Computed values

crystal, symmetry, functional, result
trigonal HfTi2S6, P-31m, r²SCAN and r²SCAN+rVV10, electronic permittivity 12.1; ionic permittivity 55.3; refractive index 3.48; birefringence 1.234; reflectance below the gap 0.306; electronic polarisability 34.4 Å³ per formula unit
Sr5N2S2, C2/m, SevenNet-0+D3(BJ) (machine-learned potential), volume 24.8 Å³/atom